First-principles data

According to PBEsol, tetragonal MgPd2Be [P4/mmm] has a lowest principal resistivity ρ_min at 300 K (phonon scattering only) of 3.83 μΩ-cm, a ratio of the resistivity along the least conductive direction to that along the most conductive of 1.46, a Ziman resistivity ρe-ph at T = 77 K of 0.68 μΩ-cm, a phonon-limited temperature coefficient of resistivity α (300 K) of 0.39 % per K, a τ_Drude(300 K) of 20.9 fs and a DFT-PBEsol intraband plasma frequency of 6.95 eV.

According to PBEsol, rhombohedral La2TeI2 [R-3m] has a lowest principal resistivity ρ_min at 300 K (phonon scattering only) of 48.44 μΩ-cm, a ratio of the resistivity along the least conductive direction to that along the most conductive of 120.61, a Ziman resistivity ρe-ph at T = 77 K of 16.04 μΩ-cm, a phonon-limited temperature coefficient of resistivity α (300 K) of 0.34 % per K, a τ_Drude(300 K) of 9.0 fs and a DFT-PBEsol intraband plasma frequency of 2.74 eV.

According to PBEsol, orthorhombic IrGe [Pnma] has a lowest principal resistivity ρ_min at 300 K (phonon scattering only) of 21.26 μΩ-cm, a ratio of the resistivity along the least conductive direction to that along the most conductive of 4.22, a Ziman resistivity ρe-ph at T = 77 K of 7.81 μΩ-cm, a phonon-limited temperature coefficient of resistivity α (300 K) of 0.35 % per K, a τ_Drude(300 K) of 5.5 fs and a DFT-PBEsol intraband plasma frequency of 4.86 eV.

At the PBEsol level, D022 TiAl3 [I4/mmm] shows a lowest principal resistivity ρ_min at 300 K (phonon scattering only) of 9.69 μΩ-cm, a ratio of the resistivity along the least conductive direction to that along the most conductive of 1.08, a Ziman resistivity ρe-ph at T = 77 K of 0.71 μΩ-cm, a phonon-limited temperature coefficient of resistivity α (300 K) of 0.416 % per K, a τ_Drude(300 K) of 27.2 fs and a DFT-PBEsol intraband plasma frequency of 4.25 eV.

According to PBEsol, cubic LiCu2Si [Fm-3m] has a lowest principal resistivity ρ_min at 300 K (phonon scattering only) of 5.23 μΩ-cm, a ratio of the resistivity along the least conductive direction to that along the most conductive of 1.00, a Ziman resistivity ρe-ph at T = 77 K of 0.74 μΩ-cm, a phonon-limited temperature coefficient of resistivity α (300 K) of 0.381 % per K, a τ_Drude(300 K) of 15.8 fs and a DFT-PBEsol intraband plasma frequency of 7.70 eV.

At the r²SCAN level, tetragonal CaPd2P2 [I4/mmm] shows a lowest principal resistivity ρ_min at 300 K (phonon scattering only) of 11.78 μΩ-cm, a ratio of the resistivity along the least conductive direction to that along the most conductive of 2.64, a phonon-limited resistivity at 77 K from the Ziman formula (r2SCAN) of 3.48 μΩ-cm, a temperature coefficient of resistivity (TCR) due to electron-phonon scattering at 300 K, calculated with r2SCAN of 0.362 % per K, a τ_Drude (300 K, r2SCAN) of 9.4 fs and a r2SCAN plasma frequency of 5.10 eV.

According to PBEsol, rhombohedral Th2GeP [R-3m] has a lowest principal resistivity ρ_min at 300 K (phonon scattering only) of 21.52 μΩ-cm, a ratio of the resistivity along the least conductive direction to that along the most conductive of 1.09, a Ziman resistivity ρe-ph at T = 77 K of 3.57 μΩ-cm, a phonon-limited temperature coefficient of resistivity α (300 K) of 0.36 % per K, a τ_Drude(300 K) of 14.5 fs and a DFT-PBEsol intraband plasma frequency of 3.85 eV.

At the PBEsol level, Sc2RuPt [Fm-3m] shows a lowest principal resistivity ρ_min at 300 K (phonon scattering only) of 3.65 μΩ-cm, a ratio of the resistivity along the least conductive direction to that along the most conductive of 1.00, a Ziman resistivity ρe-ph at T = 77 K of 0.53 μΩ-cm, a phonon-limited temperature coefficient of resistivity α (300 K) of 0.37 % per K, a τ_Drude(300 K) of 75.9 fs and a DFT-PBEsol intraband plasma frequency of 4.21 eV.

At the PBEsol level, LiGa2Al2 [I4/mmm] shows a lowest principal resistivity ρ_min at 300 K (phonon scattering only) of 8.61 μΩ-cm, a ratio of the resistivity along the least conductive direction to that along the most conductive of 3.78, a Ziman resistivity ρe-ph at T = 77 K of 1.83 μΩ-cm, a phonon-limited temperature coefficient of resistivity α (300 K) of 0.37 % per K, a τ_Drude(300 K) of 14.0 fs and a DFT-PBEsol intraband plasma frequency of 5.54 eV.

At the PBEsol level, cubic La3CuCl3 [Pm-3m] shows a lowest principal resistivity ρ_min at 300 K (phonon scattering only) of 122.50 μΩ-cm, a ratio of the resistivity along the least conductive direction to that along the most conductive of 1.00, a Ziman resistivity ρe-ph at T = 77 K of 25.83 μΩ-cm, a phonon-limited temperature coefficient of resistivity α (300 K) of 0.34 % per K, a τ_Drude(300 K) of 6.2 fs and a DFT-PBEsol intraband plasma frequency of 2.54 eV.

At the PBEsol level, tetragonal CaPd5P [P4/mmm] shows a lowest principal resistivity ρ_min at 300 K (phonon scattering only) of 9.11 μΩ-cm, a ratio of the resistivity along the least conductive direction to that along the most conductive of 1.27, a Ziman resistivity ρe-ph at T = 77 K of 1.67 μΩ-cm, a phonon-limited temperature coefficient of resistivity α (300 K) of 0.366 % per K, a τ_Drude(300 K) of 31.7 fs and a DFT-PBEsol intraband plasma frequency of 3.81 eV.

According to PBEsol, cubic CaMgHg2 [Fm-3m] has a lowest principal resistivity ρ_min at 300 K (phonon scattering only) of 11.21 μΩ-cm, a ratio of the resistivity along the least conductive direction to that along the most conductive of 1.00 and a square-wire resistivity ρ (w = 8 nm, T = 300 K) of 19.7 μΩ-cm.